Simulation summary

[r2SCAN + SOC] Ag3TaSe2S2 (Cmm2): spin-orbit-induced spin splitting in the valence band = 5 meV, valence-band spin-splitting constant = 0.17 eV Å, spin-splitting energy ΔE (CB) = 0.00 meV
[r2SCAN + SOC] Ac2NI2Cl (Ibam): spin-orbit-induced spin splitting in the valence band = 0.00 meV, valence-band spin-splitting constant = 0.00 eV Å, spin-splitting energy ΔE (CB) = 0.00 meV, conduction band spin splitting parameter αc = 0.00 eV Å
[r2SCAN + SOC] C13H10CdFNO5 (P-1): spin-orbit-induced spin splitting in the valence band = 0.00 meV, valence-band spin-splitting constant = 0.00 eV Å, spin-splitting energy ΔE (CB) = 0.00 meV, conduction band spin splitting parameter αc = 0.00 eV Å
[r2SCAN + SOC] Y2Cr3O12 (P-1): spin-orbit-induced spin splitting in the valence band = 0.00 meV, valence-band spin-splitting constant = 0.00 eV Å, spin-splitting energy ΔE (CB) = 0.00 meV, conduction band spin splitting parameter αc = 0.00 eV Å
[r2SCAN + SOC] CsRb2Al3F12 (R-3m): spin-orbit-induced spin splitting in the valence band = 0.00 meV, valence-band spin-splitting constant = 0.00 eV Å, spin-splitting energy ΔE (CB) = 0.00 meV, conduction band spin splitting parameter αc = 0.00 eV Å
[r2SCAN + SOC] BaGa2Te2S2 (Cccm): spin-orbit-induced spin splitting in the valence band = 0.00 meV, valence-band spin-splitting constant = 0.00 eV Å, spin-splitting energy ΔE (CB) = 0.00 meV, conduction band spin splitting parameter αc = 0.00 eV Å
[r2SCAN + SOC] CaTa2O6 (P-31m): spin-orbit-induced spin splitting in the valence band = 0.00 meV, valence-band spin-splitting constant = 0.00 eV Å, spin-splitting energy ΔE (CB) = 0.00 meV, conduction band spin splitting parameter αc = 0.00 eV Å
[r2SCAN + SOC] CsRb2PbBr5 (Immm): spin-orbit-induced spin splitting in the valence band = 0.00 meV, valence-band spin-splitting constant = 0.00 eV Å, spin-splitting energy ΔE (CB) = 0.00 meV, conduction band spin splitting parameter αc = 0.00 eV Å
[r2SCAN + SOC] CuCoHfS4 (Imma): spin-orbit-induced spin splitting in the valence band = 0.00 meV, valence-band spin-splitting constant = 0.00 eV Å, spin-splitting energy ΔE (CB) = 0.00 meV, conduction band spin splitting parameter αc = 0.00 eV Å
[r2SCAN + SOC] C8H15N3O3S (P-1): spin-orbit-induced spin splitting in the valence band = 0.00 meV, valence-band spin-splitting constant = 0.00 eV Å, spin-splitting energy ΔE (CB) = 0.00 meV, conduction band spin splitting parameter αc = 0.00 eV Å
[r2SCAN + SOC] Ba3Al2O5Cl2 (I213): spin-orbit-induced spin splitting in the valence band = 4 meV, spin-splitting energy ΔE (CB) = 0.00 meV
[r2SCAN + SOC] RbMgRhF6 (Imma): spin-orbit-induced spin splitting in the valence band = 0.00 meV, valence-band spin-splitting constant = 0.00 eV Å, spin-splitting energy ΔE (CB) = 0.00 meV, conduction band spin splitting parameter αc = 0.00 eV Å
[r2SCAN + SOC] HgPSe2S (P-1): spin-orbit-induced spin splitting in the valence band = 0.00 meV, valence-band spin-splitting constant = 0.00 eV Å, spin-splitting energy ΔE (CB) = 0.00 meV, conduction band spin splitting parameter αc = 0.00 eV Å
[r2SCAN + SOC] CdTe (Pbca): spin-orbit-induced spin splitting in the valence band = 0.00 meV, valence-band spin-splitting constant = 0.00 eV Å, spin-splitting energy ΔE (CB) = 0.00 meV, conduction band spin splitting parameter αc = 0.00 eV Å
[r2SCAN + SOC] Ag2PdF4 (I4/mmm): spin-orbit-induced spin splitting in the valence band = 0.00 meV, valence-band spin-splitting constant = 0.00 eV Å, spin-splitting energy ΔE (CB) = 0.00 meV, conduction band spin splitting parameter αc = 0.00 eV Å
[r2SCAN + SOC] Rb2SrZn2O4 (C2/m): spin-orbit-induced spin splitting in the valence band = 0.00 meV, valence-band spin-splitting constant = 0.00 eV Å, spin-splitting energy ΔE (CB) = 0.00 meV, conduction band spin splitting parameter αc = 0.00 eV Å
[r2SCAN + SOC] SiO2 (I-4): spin-orbit-induced spin splitting in the valence band = 0.00 meV, spin-splitting energy ΔE (CB) = 0.00 meV
[r2SCAN + SOC] K2PbZrS4 (P2/m): spin-orbit-induced spin splitting in the valence band = 0.00 meV, valence-band spin-splitting constant = 0.00 eV Å, spin-splitting energy ΔE (CB) = 0.00 meV, conduction band spin splitting parameter αc = 0.00 eV Å
[r2SCAN + SOC] BaIrH5 (Pna21): spin-orbit-induced spin splitting in the valence band = 10 meV, valence-band spin-splitting constant = 0.05 eV Å, spin-splitting energy ΔE (CB) = 0.00 meV
[r2SCAN + SOC] KPO3NH3 (P21/c): spin-orbit-induced spin splitting in the valence band = 0.00 meV, valence-band spin-splitting constant = 0.00 eV Å, spin-splitting energy ΔE (CB) = 0.00 meV, conduction band spin splitting parameter αc = 0.00 eV Å
[r2SCAN + SOC] Tl2CaTa2O7 (C2/m): spin-orbit-induced spin splitting in the valence band = 0.00 meV, valence-band spin-splitting constant = 0.00 eV Å, spin-splitting energy ΔE (CB) = 0.00 meV, conduction band spin splitting parameter αc = 0.00 eV Å
[r2SCAN + SOC] Tl5PS4Cl2 (Amm2): spin-orbit-induced spin splitting in the valence band = 0.00 meV, spin-splitting energy ΔE (CB) = 0.00 meV, conduction band spin splitting parameter αc = 0.11 eV Å
[r2SCAN + SOC] C13H11BrN2O3S (P21): spin-orbit-induced spin splitting in the valence band = 0.00 meV, spin-splitting energy ΔE (CB) = 0.00 meV
[r2SCAN + SOC] IrSe2F (P3m1): spin-orbit-induced spin splitting in the valence band = 79 meV, spin-splitting energy ΔE (CB) = 300 meV
[r2SCAN + SOC] TlZnInF6 (Imma): spin-orbit-induced spin splitting in the valence band = 0.00 meV, valence-band spin-splitting constant = 0.00 eV Å, spin-splitting energy ΔE (CB) = 0.00 meV, conduction band spin splitting parameter αc = 0.00 eV Å
[r2SCAN + SOC] KAg2RhCl6 (R-3): spin-orbit-induced spin splitting in the valence band = 0.00 meV, valence-band spin-splitting constant = 0.00 eV Å, spin-splitting energy ΔE (CB) = 0.00 meV, conduction band spin splitting parameter αc = 0.00 eV Å
[r2SCAN + SOC] C4H6Cl4N2Te (P-1): spin-orbit-induced spin splitting in the valence band = 0.00 meV, valence-band spin-splitting constant = 0.00 eV Å, spin-splitting energy ΔE (CB) = 0.00 meV, conduction band spin splitting parameter αc = 0.00 eV Å
[r2SCAN + SOC] C9H3Cl3N4O5 (P21): spin-orbit-induced spin splitting in the valence band = 0.00 meV, spin-splitting energy ΔE (CB) = 0.00 meV
[r2SCAN + SOC] FrGeAt3 (R3m): spin-orbit-induced spin splitting in the valence band = 21 meV, valence-band spin-splitting constant = 0.59 eV Å, spin-splitting energy ΔE (CB) = 64 meV
[r2SCAN + SOC] CsSbPoO6 (Imma): spin-orbit-induced spin splitting in the valence band = 0.00 meV, valence-band spin-splitting constant = 0.00 eV Å, spin-splitting energy ΔE (CB) = 0.00 meV, conduction band spin splitting parameter αc = 0.00 eV Å
[r2SCAN + SOC] LaInS2 (P63/mmc): spin-orbit-induced spin splitting in the valence band = 0.00 meV, valence-band spin-splitting constant = 0.00 eV Å, spin-splitting energy ΔE (CB) = 0.00 meV, conduction band spin splitting parameter αc = 0.00 eV Å
[r2SCAN + SOC] Cs2HgTiS4 (Fddd): spin-orbit-induced spin splitting in the valence band = 0.00 meV, valence-band spin-splitting constant = 0.00 eV Å, spin-splitting energy ΔE (CB) = 0.00 meV, conduction band spin splitting parameter αc = 0.00 eV Å